Calculations on AgCoF4 (space group Cmmm) with vdW-DF2 (remark: not the ground state) yield a magnetic moment per formula unit of 3.23 μB.
Calculations on WMo2Sb4AsTe2 (space group I4/mmm) with r²SCAN+rVV10 yield a magnetic moment of 0.00 μB/formula unit.